| Crystal | Theory | Ratio of POP to total scattering rate for electrons in the pristine crystal at T = 900 K [%] | AMSET peak σS² along the most favourable axis divided by σS² along the least favourable axis at equal n-type doping and 900 K | n-type PF_max at 900 K (AMSET, best axis) [μW/(cm K²)] | Electrical conductivity at an electron concentration of 10¹⁹ cm⁻³ and 900 K (AMSET) [S/cm] | μ_e (n = 10¹⁹ cm⁻³, 900 K, AMSET) [cm2/V·s] |
|---|---|---|---|---|---|---|
| rock-salt lithium chloride | AMSET without the carriers' screening of phonons (r2SCAN's bands fitted to HSE06's, with spin-orbit coupling) | 96 | 1.0 | 5.1 | 6 | 4 |